DFT results

Ta3Sb (space group Pm-3n) by PBEsol → unit cell volume 143.9 Å³, number of atoms in the cell 8